| formula | space group | functional | remark | result |
|---|---|---|---|---|
| YGeSbO$_6$ | R3 | DFT-HSE06 | - | cell volume (hexagonal axes) 351.8 Å³; number of formula units Z 3 |
| RbZr$_2$OTe$_2$ | P$\bar{3}$m1 | r²SCAN+rVV10 | - | volume of the conventional unit cell (Z = 1) 143.1 Å³; volume per atom 23.85 Å³ |
| B2 MnNi | Pm-3m | DFT-r2SCAN | - | volume of the unit cell 24.90 Å³; number of atoms in the cell 2 |
| 6H-ZnS | P6$_3$mc | DFT-PBE | - | volume of the unit cell (Z = 6) 242.0 Å³; volume per atom 20.17 Å³ |
| Rb$_2$Sn$_2$O$_3$ | R$\bar{3}$m | vdW-DF-cx | - | unit cell volume (hexagonal axes) 482.2 Å³; number of formula units Z 3 |
| Na3CrO4 | Pmn21 | DFT-r2SCAN | - | unit cell volume (16 atoms) 232.2 Å³ |
| Ba$_3$Sn$_3$SiGe$_2$ | R32 | DFT-PBE | - | volume of the unit cell (hexagonal axes, Z = 3) 874.4 Å³; volume per atom 32.38 Å³ |
| MnAl$_2$ | C2/c | DFT-r2SCAN | - | cell volume 169.4 Å³; number of formula units Z 4; volume per atom 14.12 Å³ |
| NiPdAu$_2$Sn$_8$ | I4/mmm | DFT-PBEsol | - | volume of the unit cell 549.5 Å³; number of formula units Z 2 |
| La$_2$Li$_2$HfZrPt$_4$ | C222 | AM05 | - | conventional cell volume 405.5 Å³; number of formula units Z 2 |
| Cs$_4$PtPdC$_4$ | P$\bar{3}$m1 | DFT-PBEsol | - | conventional cell volume 282.7 Å³; number of atoms in the cell 10 |
| Cs$_2$Zr$_3$O$_7$ | P$\bar{1}$ | r²SCAN+rVV10 | - | unit cell volume 447.6 Å³; number of atoms in the cell 24 |
| NiAs-type VP | P63/mmc | SevenNet-0 (machine-learned potential) | - | unit cell volume (4 atoms) 53.56 Å³ |
| In2SiO | R-3m | DFT-r2SCAN | - | cell volume (hexagonal axes) 458.2 Å³; number of atoms in the cell 24 |
| Ge$_5$S$_2$Se$_2$Te | R3m | DFT (LDA) | doubtful: it relaxed to a cell whose proportions differ from the given one's by over 8% | unit cell volume (hexagonal axes, 30 atoms) 637.9 Å³; volume per atom 21.26 Å³ |
| WC-type HfS | P$\bar{6}$m2 | DFT-r2SCAN | - | unit-cell volume (2 atoms) 34.20 Å³ |